triclinic ScTi5Cl12 [P1]; r²SCAN+U+rVV10 (remark: the magnetic order is undecided); total magnetic moment per formula unit: 1.00 μB
rhombohedral Cd2TiNbO6 [R-3]; DFT-r2SCAN; total magnetic moment: 0.00 μB/formula unit
rhombohedral C3Sb4 [R-3m]; r²SCAN+rVV10; magnetic moment: 0.00 μB/formula unit
tetragonal Mn2Ge [I4/mmm]; DFT-r2SCAN; total magnetic moment: 5.02 μB/formula unit
cubic HfCr3N4 [Pm-3m]; DFT-r2SCAN (remark: not the ground state); net magnetic moment: 8.69 μB per formula unit
monoclinic Cd2CoWO6 [P21/c]; DFT-r2SCAN (remark: other calculations of this phase find no net moment); total magnetic moment per formula unit: 3.0 μ_B
tetragonal VMnRhGa [I-4m2]; DFT-r2SCAN; net magnetic moment: 1.6 μB per formula unit
orthorhombic Ga2CrTeO8 [Cmmm]; DFT-PBEsol (remark: doubtful: the cell isn't fully relaxed; another spin order may be lower); net magnetic moment: 1.73 μB per formula unit
α-Cr2O3; rev-vdW-DF2 (remark: in its own antiferromagnetic order); magnetic moment per formula unit: 0.00 μB
cubic LiMg2Pd [Fm-3m]; DFT-r2SCAN; total spin moment per formula unit: 0.00 μB
tetragonal MgMnSi [P4/nmm]; DFT-PBEsol (remark: other calculations of this phase find no net moment); net moment per formula unit: 1.69 μB
Ca2TiVO6 [P4/mmm]; DFT-PBE (remark: doubtful; another spin order may be lower); magnetic moment: 0.60 μB/formula unit